* Rb10Sn12Sr in I-43m, cubic: DFT (r2SCAN) NN Sn–Sn separation 2.94 Å, Sr–Sn nearest-neighbor distance 3.51 Å, Rb–Sn nearest-neighbor distance 3.79 Å